{"formula": "Ca2Rh3Co2B4", "sg": "Fmmm", "xc": "r2SCAN+rVV10", "heat of formation [eV/atom]": -0.52}